Computed values

## Na4RuO4 [P-1], double counting: following, bands: r2scan, kelvin: 600
r2SCAN+DMFT at 600 K results
magnetic ions' share of the states at the poorer edge of that gap: 59 %